r2SCAN+rVV10 gives K4AuBrCl2 in P2/m a mean electron mass of 0.64 electron masses.
r2SCAN+SOC predicts that Ti2RhPd9 in P4/mmm has an orbital moments (spins along a, Rh) of 0.194 μB.
DFT-HSE06 gives Li14MgSi4 in I-42d a calculated least direct gap of 0.51 eV and a calculated band gap with spin-orbit coupling of 0.38 eV.
r2SCAN+rVV10 predicts that Cs2CaEuBi2 in P-4m2 has a mean electron mass of 0.26 electron masses.